First-principles data

Sr2RhPtGa4 [Amm2, No. 38]
functional: DFT-r2SCAN
plasma energy: 4.25 eV
Fermi velocity v_F (rms): 5.70 ×10⁵ m/s
resistivity–mean free path product (ρλ): 16.5 ×10⁻¹⁶ Ω m²
plasma frequency along the direction where it is lowest: 3.17 eV
highest plasma frequency ω_p in any direction: 4.79 eV
ρλ along the most favorable axis: 13.6 ×10⁻¹⁶ Ω m²

orthorhombic Ta3S2(010) grown on palmierite-type Sr3V2O8(01-12)
functional: r2SCAN+rVV10
closest atomic contact across the interface: 2.19 Å
interfacial dipole energy: 1.29 eV

La2CoPt [Amm2]
functional: DFT-r2SCAN
stiffness coefficient c11: 81.9 GPa
stiffness coefficient c12: 51.4 GPa
stiffness coefficient c13: 62.3 GPa
stiffness coefficient c22: 83.0 GPa
stiffness coefficient c23: 45.8 GPa
stiffness coefficient c33: 81.2 GPa

Eu2VSbO7 [Ima2, No. 46]
functional: DFT-r2SCAN
absolute value of the spin moment μ_S at the Eu site (SOC included): 6.16 Bohr magnetons
absolute value of the spin moment μ_S at the V site (SOC included): 0.95 Bohr magnetons
net spin moment μ_S from a spin-orbit calculation: 13.95 μB per formula unit

Ga19P7Se13 [Cm, No. 8]
functional: r2SCAN+rVV10
volume per atom: 23 A^3/atom

EuGe2-type SrGe2, p-type conduction
functional: r2SCAN + SOC
remark: The undoped crystal's own electrons and holes change the coefficient by 10 μV/K or more up to 10²⁰ per cm³ at 300 K, up to 10²⁰ at 600 K and up to 10²⁰ at 900 K, and the second set's often at heavier doping and lower temperature too. Those values, of which some even have their sign reversed, hang on the overlap, and on giving electrons and holes the same relaxation time. r2SCAN can close a real gap. HSE06 gives these bands no gap
thermoelectric power (TEP) at 300 K with doping of 1e+18 per cubic centimetre: -19 μV/K
thermoelectric power (TEP) at 300 K with doping of 1e+19 per cubic centimetre: -18 μV/K
thermoelectric power (TEP) at 300 K with doping of 1e+20 per cubic centimetre: -13 μV/K
thermoelectric power (TEP) at 300 K with doping of 1e+21 per cubic centimetre: 10 μV/K

amorphous Zr2Al2O7, interstitial H
functional: DFT-HSE06
remark: this method failed its lab check; a learned potential made the glass
site-to-site standard deviation of the ε(+1/-1) transition level relative to the valence band maximum: 0.14 eV

ZnS [P3m1, No. 156]
functional: DFT-HSE06
electronic part of the relative permittivity (ε_el): 5.13
refractive index (RI): 2.26
refractive index anisotropy (Δn): 0.008
sub-bandgap reflectance: 0.150
electronic polarizability α_e: 5.41 Å³ per formula unit
expt.: ZnS (phase not stated): electronic permittivity 5.2 (optical dielectric constant); ZnS (wurtzite, P63mc): size of the birefringence 0.004 (single crystal, at 1400 nm); ZnS (β, cubic, F-43m): refractive index 2.368 (single crystal, at 589 nm)

Ba3Fe2PtO9 [P6_3mc, No. 186]
functional: r2SCAN+U shifted to the HSE06 gap
computed excess of the optical onset over the energy gap: 0.00 eV
direct-transition absorption onset at α = 10 × 10⁴ cm⁻¹: 0.99 eV
coefficient of direct absorption for 589 nm light: 13 per μm
ideal solar conversion efficiency of a 0.5 micron thick PV cell without phonon-assisted absorption: 31.1 %

Lu0.375Y0.625VO3 [Pnma, No. 62], random mixed crystal
functional: r2SCAN+U
volume per atom: 11 A^3/atom

CaCd2O3 [P-3m1, No. 164]
functional: DFT-HSE06
computed minimum direct energy gap: 2.33 eV
computed band gap in the presence of spin-orbit coupling: 2.32 eV

K3BAs2 [C2/c, No. 15], Fe_K, Wyckoff position 8f (0.2, 0.45, 0.98), at the chemical potential limit most favorable to the defect
functional: r2SCAN+rVV10 with HSE06 band edges
defect formation enthalpy with the Fermi energy at midgap: 3.09 eV